Simulation summary

Calculations on In2CuGa3O6 (space group C2/m) with r2SCAN meta-GGA yield a lowest optical phonon at the zone centre (negative if imaginary) of 39.59 cm⁻¹.

With SevenNet-l3i5 (machine-learned potential), we obtain for Ti5In (space group P-62m) (+1% biaxial strain in the (0001) plane) a lowest optical phonon at the zone centre (negative if imaginary) of 62.74 cm⁻¹.

Calculations on Ag1 Sn3 (space group No. 123) with DFT (PBEsol) (remark: doubtful) yield a lowest optical phonon at the zone centre (negative if imaginary) of 10.70 cm⁻¹.

With PET-OMat-S (machine-learned potential), we obtain for defect chalcopyrite manganese selenogallate a lowest optical phonon at the zone centre (negative if imaginary) of 69.84 cm⁻¹.

With PET-OMat-S (machine-learned potential), we obtain for Al2 As1 B2 P3 (space group No. 156) ([0001]–[11-20] shear strain: +4.5%) a lowest optical phonon at the zone centre (negative if imaginary) of 61.15 cm⁻¹.

With DFT (PBEsol), we obtain for As3 Au4 P1 Sr4 (space group No. 44) a lowest optical phonon at the zone centre (negative if imaginary) of 17.93 cm⁻¹.

Calculations on Nb1 S4 Sc1 (space group No. 12) with r2SCAN meta-GGA yield a lowest optical phonon at the zone centre (negative if imaginary) of -90.57 cm⁻¹.

Calculations on C3 Ge1 Si3 Sn5 (space group No. 8) ((010) in-plane biaxial strain of +2%) with CHGNet 0.3.0 (machine-learned potential) yield a lowest optical phonon at the zone centre (negative if imaginary) of -64.39 cm⁻¹.

Calculations on Ir2 Mo1 Ru4 W1 (space group No. 38) with DFT (PBEsol) yield a lowest optical phonon at the zone centre (negative if imaginary) of 110.8 cm⁻¹, an electron-phonon coupling constant λ of 0.316 and an electrons' mean free path at 300 K of 9.284 nm.

With DFT (PBEsol), we obtain for Pd3 Sc2 Sn2 (space group No. 160) a lowest optical phonon at the zone centre (negative if imaginary) of 68.89 cm⁻¹, a resistivity from phonons at 300 K (in the basal plane) of 61.59 μΩ cm, a resistivity from phonons at 300 K (along c) of 69.79 μΩ cm, an electron-phonon coupling constant λ of 0.648 and an electrons' mean free path at 300 K of 2.759 nm.

Calculations on Ge2 S2 Se1 (space group No. 9) with DFT (PBEsol) yield a lowest optical phonon at the zone centre (negative if imaginary) of 36.49 cm⁻¹, a mean electronic relative permittivity of 6.681 and a long-wavelength refractive index (mean over directions) of 2.585.

With r2SCAN meta-GGA, we obtain for WMoSiGe3 (space group Cm) (-1% uniaxial strain along [100]) a lowest optical phonon at the zone centre (negative if imaginary) of 127.8 cm⁻¹.

Calculations on Ag3Sb (space group Pmmn) (+1.5% biaxial strain in the (010) plane) with PET-OMat-S (machine-learned potential) yield a lowest optical phonon at the zone centre (negative if imaginary) of 18.66 cm⁻¹.

Calculations on Mo2IrCuAl2 (space group F222) with PET-OMAD-S (machine-learned potential) yield a lowest optical phonon at the zone centre (negative if imaginary) of 100.5 cm⁻¹.

Calculations on V2FePd5 (space group I4/mmm) with SevenNet-0 (machine-learned potential) yield a lowest optical phonon at the zone centre (negative if imaginary) of -81.59 cm⁻¹.

Calculations on Ni1 Ta3 (space group No. 223) with HSE06 hybrid DFT yield a lowest optical phonon at the zone centre (negative if imaginary) of 89.47 cm⁻¹.